First-principles data

formula & symmetry & system & theory & remark & ΔE vs. I4mm order [meV/atom] \\
\hline
Rb$_2$I$_3$BrF$_2$ & Amm2, no. 38 & Amm2 atomic arrangement with 0% mixed pairs & SOGGA & doubtful: it includes the strain energy of another functional's geometry & 21.76 \\